First-principles data

La₂CdPtO₆ (R3̄, no. 148), -2.4% uniaxial strain along [1-100] / vdW-DF2 / calculated band gap 1.8 eV